At the DFT (r2SCAN) level, Mn4NiPd5 (C2/m, No. 12) shows a field gradient Vzz (Ni) of 1.94 ×10²¹ V/m², a field gradient's asymmetry (Ni) of 0.45, a quadrupole coupling size (Ni) of 7.62 MHz and a highest NQR line (Ni) of 3.94 MHz.
According to DFT (r2SCAN), V2CrNiIr2Al2 (P-4m2, No. 115) has a field gradient Vzz (V) of -1.55 ×10²¹ V/m², a field gradient's asymmetry (V) of 0.76, a quadrupole coupling size (V) of 1.95 MHz, a highest NQR line (V) of 0.392 MHz, a field gradient Vzz (Cr) of -0.30 ×10²¹ V/m² and a field gradient's asymmetry (Cr) of 0.00.
According to DFT (r2SCAN), CaYCuZn (P4mm, No. 99) has a field gradient Vzz (Ca) of -1.09 ×10²¹ V/m², a field gradient's asymmetry (Ca) of 0.00, a quadrupole coupling size (Ca) of 1.08 MHz, a highest NQR line (Ca) of 0.231 MHz, a field gradient Vzz (Y) of 2.21 ×10²¹ V/m² and a field gradient's asymmetry (Y) of 0.00.
According to r2SCAN+rVV10, Y4BiSb2Se (P2/m, No. 10) has a field gradient Vzz (Bi) of 4.09 ×10²¹ V/m², a field gradient's asymmetry (Bi) of 0.30, a quadrupole coupling size (Bi) of 41.7 MHz, a highest NQR line (Bi) of 6.91 MHz, a field gradient Vzz (Se) of 2.03 ×10²¹ V/m² and a field gradient's asymmetry (Se) of 0.40.
At the DFT (r2SCAN) level, FeNi7Pd2 (P2/m, No. 10) shows a field gradient Vzz (Fe) of 2.10 ×10²¹ V/m², a field gradient's asymmetry (Fe) of 0.03, a field gradient Vzz (Pd) of 1.76 ×10²¹ V/m², a field gradient's asymmetry (Pd) of 0.37, a quadrupole coupling size (Pd) of 28.1 MHz and a highest NQR line (Pd) of 8.22 MHz.
According to r2SCAN+rVV10, yttrium bromide (YBr3) (R-3, No. 148) has a field gradient Vzz (Y) of 0.58 ×10²¹ V/m², a field gradient's asymmetry (Y) of 0.00, a field gradient Vzz (Br) of -9.85 ×10²¹ V/m², a field gradient's asymmetry (Br) of 0.17, a quadrupole coupling size (Br) of 73.5 MHz and a highest NQR line (Br) of 36.9 MHz.
At the DFT (r2SCAN) level, AcPt3Zn2 (P6/mmm, No. 191) shows a field gradient Vzz (Ac) of 19.0 ×10²¹ V/m², a field gradient's asymmetry (Ac) of 0.00, a field gradient Vzz (Zn) of -6.45 ×10²¹ V/m², a field gradient's asymmetry (Zn) of 0.00, a quadrupole coupling size (Zn) of 19.0 MHz and a highest NQR line (Zn) of 5.71 MHz.
According to r2SCAN+rVV10, SnSbAsSe (R3m, No. 160) has a field gradient Vzz (Sn) of -15.5 ×10²¹ V/m², a field gradient's asymmetry (Sn) of 0.00, a field gradient Vzz (Sb) of -18.4 ×10²¹ V/m², a field gradient's asymmetry (Sb) of 0.00, a quadrupole coupling size (Sb) of 242 MHz and a highest NQR line (Sb) of 72.5 MHz.
According to DFT (r2SCAN), YRu4Si2 (P42/mnm, No. 136) has a field gradient Vzz (Si) of 2.22 ×10²¹ V/m² and a field gradient's asymmetry (Si) of 0.82.
According to r2SCAN+rVV10, α-krypton difluoride (I4/mmm, No. 139) has a field gradient Vzz (Kr) of 158 ×10²¹ V/m², a field gradient's asymmetry (Kr) of 0.00, a quadrupole coupling size (Kr) of 992 MHz, a highest NQR line (Kr) of 165 MHz, a field gradient Vzz (F) of 30.0 ×10²¹ V/m² and a field gradient's asymmetry (F) of 0.00.
According to DFT (r2SCAN), SrTiNi2 (P4/mmm, No. 123) has a field gradient Vzz (Sr) of -15.2 ×10²¹ V/m², a field gradient's asymmetry (Sr) of 0.00, a quadrupole coupling size (Sr) of 112 MHz, a highest NQR line (Sr) of 18.7 MHz, a field gradient Vzz (Ti) of 4.11 ×10²¹ V/m² and a field gradient's asymmetry (Ti) of 0.00.
At the r2SCAN+rVV10 level, NaLiBrCl (P63mc, No. 186) shows a field gradient Vzz (Cl) of 2.35 ×10²¹ V/m², a field gradient's asymmetry (Cl) of 0.00, a quadrupole coupling size (Cl) of 4.65 MHz and a highest NQR line (Cl) of 2.32 MHz.
At the DFT (r2SCAN) level, LaCuO3 (Pm-3m) shows a field gradient Vzz (La) of 0.00 ×10²¹ V/m², a field gradient Vzz (O) of 11.9 ×10²¹ V/m², a field gradient's asymmetry (O) of 0.00, a quadrupole coupling size (O) of 7.36 MHz and a highest NQR line (O) of 2.21 MHz.
According to DFT (r2SCAN), MgNi2Ga5 (Immm) has a field gradient Vzz (Mg) of 2.06 ×10²¹ V/m², a field gradient's asymmetry (Mg) of 0.57, a quadrupole coupling size (Mg) of 9.93 MHz, a highest NQR line (Mg) of 2.82 MHz, a field gradient Vzz (Ni) of 1.80 ×10²¹ V/m² and a field gradient's asymmetry (Ni) of 0.60.
According to r2SCAN+rVV10, Ba2ZnGeN (P21/m, No. 11) has a field gradient Vzz (Zn) of -13.0 ×10²¹ V/m², a field gradient's asymmetry (Zn) of 0.74, a quadrupole coupling size (Zn) of 38.3 MHz, a highest NQR line (Zn) of 10.6 MHz, a field gradient Vzz (Ge) of 12.3 ×10²¹ V/m² and a field gradient's asymmetry (Ge) of 0.80.
At the DFT (r2SCAN) level, Nb3ZnC (Cmcm, No. 63) shows a field gradient Vzz (Zn) of -3.80 ×10²¹ V/m², a field gradient's asymmetry (Zn) of 0.72, a quadrupole coupling size (Zn) of 11.2 MHz, a highest NQR line (Zn) of 3.10 MHz, a field gradient Vzz (C) of -0.34 ×10²¹ V/m² and a field gradient's asymmetry (C) of 0.08.
At the r2SCAN+rVV10 level, Cu2NiGeTe4 (I-42m) shows a field gradient Vzz (Te) of 38.9 ×10²¹ V/m² and a field gradient's asymmetry (Te) of 0.16.
According to r2SCAN+rVV10, La6BiP2S3 (C2/m, No. 12) has a field gradient Vzz (Bi) of -4.12 ×10²¹ V/m², a field gradient's asymmetry (Bi) of 0.34, a quadrupole coupling size (Bi) of 42.1 MHz, a highest NQR line (Bi) of 6.95 MHz, a field gradient Vzz (P) of 0.53 ×10²¹ V/m² and a field gradient's asymmetry (P) of 0.07.
According to r2SCAN+rVV10, C15H11Cl2NO4 (P-1, No. 2) has a field gradient Vzz (N) of -2.46 ×10²¹ V/m², a field gradient's asymmetry (N) of 0.01, a quadrupole coupling size (N) of 1.22 MHz and a highest NQR line (N) of 0.916 MHz.
At the r2SCAN+rVV10 level, Cu2ZnGeTe4 (I-42m) shows a field gradient Vzz (Te) of 43.7 ×10²¹ V/m² and a field gradient's asymmetry (Te) of 0.40.
According to r2SCAN+rVV10, KLiPbSe2 (C2/m, No. 12) has a field gradient Vzz (K) of -1.19 ×10²¹ V/m², a field gradient's asymmetry (K) of 0.58, a quadrupole coupling size (K) of 1.74 MHz, a highest NQR line (K) of 0.918 MHz, a field gradient Vzz (Li) of -0.046 ×10²¹ V/m² and a field gradient's asymmetry (Li) of 0.59.
At the DFT (r2SCAN) level, Ba2InGa (P4/mmm, No. 123) shows a field gradient Vzz (Ba) of 0.31 ×10²¹ V/m², a field gradient's asymmetry (Ba) of 0.00, a quadrupole coupling size (Ba) of 1.80 MHz, a highest NQR line (Ba) of 0.898 MHz and a field gradient's asymmetry (In) of 0.00.
According to DFT (r2SCAN), Sr3Ga3Ge2TaO14 (P321, No. 150) has a field gradient Vzz (Sr) of 3.92 ×10²¹ V/m², a field gradient's asymmetry (Sr) of 0.59, a quadrupole coupling size (Sr) of 28.9 MHz, a highest NQR line (Sr) of 4.68 MHz, a field gradient Vzz (Ga) of -5.88 ×10²¹ V/m² and a field gradient's asymmetry (Ga) of 0.02.
According to DFT (r2SCAN), La2Rh2Al (Immm) has a field gradient Vzz (La) of 6.29 ×10²¹ V/m², a field gradient's asymmetry (La) of 0.74, a quadrupole coupling size (La) of 31.3 MHz, a highest NQR line (La) of 6.32 MHz, a field gradient Vzz (Rh) of 12.1 ×10²¹ V/m² and a field gradient's asymmetry (Rh) of 0.72.